Calculations on a neutral Cr-on-W antisite (Cr$_\text{W}$) in WCr$_2$PtN in P4/mmm (40-atom simulation cell) with PBEsol+DMFT yield a largest long-lived d-shell local moment in the paramagnetic state of 2.865 μB and a maximum equal-time d-shell moment of 3.277 μB.

With DFT-r2SCAN, we obtain for YPdPt$_2$Si$_2$ in P-3m1 a width of the hyperbolic region of 0.35 eV and an absorptive part ε$_2$ of the interband dielectric function averaged from 800 to 2500 nm of 28.

Calculations on Na$_5$PbO$_5$ in C2/m with DFT-r2SCAN yield a Pb 6s PDOS per atom integrated over occupied states of 1.0, a mean energy of the filled lead 6s states measured from the Fermi level of -6.46 eV, a Pb 6p PDOS per atom integrated over occupied states of 1.0, a mean energy of the filled lead 6p states measured from the Fermi level of -2.71 eV, an O 2p PDOS per atom integrated over occupied states of 5.1 and a mean energy of the filled oxygen 2p states measured from the Fermi level of -1.20 eV.

Calculations on TiSnTeSSe$_2$ in P1 with DFT-r2SCAN yield a calculated E$_g$ of 0.53 eV.

With r2SCAN with HSE06 band edges, we obtain for a substitutional Al impurity at the Si site (Al$_\text{Si}$) in β-NaFeO2-type magnesium silicon nitride (remark: further charges may be stable) a ZPL (e⁻ capture at q = 0) of 4.52 eV, a Franck–Condon shift for electron capture at charge 0 of 0.71 eV, an avg. phonon energy (e⁻ capture at q = 0) of 81 meV, a lower bound to the Huang-Rhys S factor for electron capture at a centre in charge state 0 of 8.7, a classical energy barrier to non-radiative electron capture by the defect in charge state 0 of 5.15 eV and an emission maximum assuming radiative electron capture by a center of charge 0 of 3.82 eV.

With GW (G₀W₀@r2SCAN), we obtain for ordered Mg$_{0.25}$Zn$_{0.75}$S$_{0.5}$Te$_{0.5}$ in C2 (uniaxial strain ε = -0.8% along [100]) a calculated E$_g$ of 2.96 eV.

With r2SCAN+rVV10 with HSE06 band edges, we obtain for SrTe(100) [Fm-3m] deposited on GaSe(0001) [P-6m2] a hole barrier from SrTe into GaSe of 0.827 eV and an electron barrier from GaSe into SrTe of 1.24 eV.

With r2SCAN+rVV10, we obtain for BaThAs2 in R-3m an energy spacing of the two uppermost valence bands of 0.00 eV.